DFT results

Calculations on Bi4Pd4Hf3 (I-42m) with r²SCAN yield an elastic constant C11 of 143 GPa, an elastic constant C12 of 84.2 GPa, an elastic constant C13 of 82.5 GPa, an elastic constant C33 of 143 GPa, an elastic constant C44 of 43.2 GPa and an elastic constant C66 of 50.5 GPa. With r²SCAN+U, we obtain for Mn2P3O11 (P-1) an elastic constant C44 of 65.1 GPa, an elastic constant C55 of 52.1 GPa, an elastic constant C66 of 53.3 GPa, an elastic constant C14 of -4.9 GPa, an elastic constant C15 of 12.2 GPa and an elastic constant C16 of -18.6 GPa. Calculations on C12H15ClO3 (P-1) with r²SCAN+rVV10 yield an elastic constant C44 of 6.5 GPa, an elastic constant C55 of 18.3 GPa, an elastic constant C66 of 6.3 GPa, an elastic constant C14 of 0.9 GPa, an elastic constant C15 of 8.7 GPa and an elastic constant C16 of 0.5 GPa. Calculations on Cu3Se4 (C2/m) with r²SCAN yield an elastic constant C46 of 2.7 GPa. Calculations on Rh2Co (Cm) with r²SCAN yield an elastic constant C44 of 105 GPa, an elastic constant C55 of 115 GPa, an elastic constant C66 of 103 GPa, an elastic constant C15 of -23.8 GPa, an elastic constant C25 of 8.7 GPa and an elastic constant C35 of 10.0 GPa. With r²SCAN, we obtain for BaMg2Ga2N4 (Cm) an elastic constant C46 of -2.5 GPa. With r²SCAN, we obtain for titania(B) (C2/m) an elastic constant C11 of 305 GPa, an elastic constant C12 of 155 GPa, an elastic constant C13 of 138 GPa, an elastic constant C22 of 341 GPa, an elastic constant C23 of 120 GPa and an elastic constant C33 of 324 GPa. Calculations on SrY3Ru (P63/mmc) with r²SCAN yield an elastic constant C11 of 61.4 GPa, an elastic constant C12 of 18.3 GPa, an elastic constant C13 of 14.1 GPa, an elastic constant C33 of 75.9 GPa and an elastic constant C44 of 18.5 GPa. Calculations on Pt6RhSc (P4/mmm) with r²SCAN yield an elastic constant C11 of 386 GPa, an elastic constant C12 of 135 GPa, an elastic constant C13 of 189 GPa, an elastic constant C33 of 328 GPa, an elastic constant C44 of 107 GPa and an elastic constant C66 of 65.9 GPa. With r²SCAN, we obtain for MgY4Se5 (I4/m) an elastic constant C11 of 154 GPa, an elastic constant C12 of 50.9 GPa, an elastic constant C13 of 29.8 GPa, an elastic constant C33 of 181 GPa, an elastic constant C44 of 24.9 GPa and an elastic constant C66 of 35.3 GPa. Calculations on ZnIr2Zr2 (Immm) with r²SCAN yield an elastic constant C11 of 235 GPa, an elastic constant C12 of 148 GPa, an elastic constant C13 of 164 GPa, an elastic constant C22 of 330 GPa, an elastic constant C23 of 102 GPa and an elastic constant C33 of 242 GPa. With r²SCAN+rVV10 and r²SCAN, we obtain for In2S3 (indium(III) sulfide) (Imm2) an elastic constant C44 of 20.3 GPa, an elastic constant C55 of 23.6 GPa and an elastic constant C66 of 5.7 GPa. With r²SCAN+rVV10, we obtain for C3H10Cu2N14 (P-1) an elastic constant C24 of 0.1 GPa, an elastic constant C25 of -1.2 GPa, an elastic constant C26 of -1.5 GPa, an elastic constant C34 of 2.9 GPa, an elastic constant C35 of -1.2 GPa and an elastic constant C36 of -0.6 GPa. Calculations on NiYbSi2 (Cmcm) with r²SCAN yield an elastic constant C11 of 183 GPa, an elastic constant C12 of 75.4 GPa, an elastic constant C13 of 45.9 GPa, an elastic constant C22 of 189 GPa, an elastic constant C23 of 105 GPa and an elastic constant C33 of 232 GPa. Calculations on NiFe4Zr (F-43m) with r²SCAN yield an elastic constant C11 of 237 GPa, an elastic constant C12 of 119 GPa and an elastic constant C44 of 87.2 GPa. With r²SCAN, we obtain for CoSeS (Pmn21) an elastic constant C44 of 69.3 GPa, an elastic constant C55 of 59.2 GPa and an elastic constant C66 of 33.7 GPa. Calculations on GaMg2Ge (P21/m) with r²SCAN yield an elastic constant C11 of 111 GPa, an elastic constant C12 of 40.4 GPa, an elastic constant C13 of 43.5 GPa, an elastic constant C22 of 120 GPa, an elastic constant C23 of 18.7 GPa and an elastic constant C33 of 96.6 GPa. Calculations on Ca3SeO10Te2 (P21) with r²SCAN yield an elastic constant C11 of 54.7 GPa, an elastic constant C12 of 21.6 GPa, an elastic constant C13 of 35.5 GPa, an elastic constant C22 of 114 GPa, an elastic constant C23 of 38.2 GPa and an elastic constant C33 of 99.7 GPa. With r²SCAN, we obtain for SnPd4Sc3 (P4/mmm) an elastic constant C11 of 189 GPa, an elastic constant C12 of 77.3 GPa, an elastic constant C13 of 112 GPa, an elastic constant C33 of 147 GPa, an elastic constant C44 of 46.0 GPa and an elastic constant C66 of 16.3 GPa. Calculations on AlIn5Y6 (Cmmm) with r²SCAN yield an elastic constant C11 of 116 GPa, an elastic constant C12 of 13.6 GPa, an elastic constant C13 of 57.2 GPa, an elastic constant C22 of 116 GPa, an elastic constant C23 of 56.8 GPa and an elastic constant C33 of 72.9 GPa. With r²SCAN, we obtain for Pt2ZnO6 (P-31m) an elastic constant C11 of 302 GPa, an elastic constant C12 of 147 GPa, an elastic constant C13 of 113 GPa, an elastic constant C33 of 156 GPa, an elastic constant C44 of 49.9 GPa and an elastic constant C15 of -29.4 GPa. With r²SCAN, we obtain for ordered Mg0.2Zn0.8Ag (P4/mmm) an elastic constant C11 of 113 GPa, an elastic constant C12 of 88.3 GPa, an elastic constant C13 of 92.0 GPa, an elastic constant C33 of 105 GPa, an elastic constant C44 of 63.0 GPa and an elastic constant C66 of 58.9 GPa. With r²SCAN, we obtain for CuSc6Se3S2 (C2/m) an elastic constant C46 of 16.9 GPa. Calculations on SrSi (strontium monosilicide) (Cmcm) with r²SCAN yield an elastic constant C11 of 93.0 GPa, an elastic constant C12 of 24.9 GPa, an elastic constant C13 of 23.9 GPa, an elastic constant C22 of 74.3 GPa, an elastic constant C23 of 16.5 GPa and an elastic constant C33 of 114 GPa.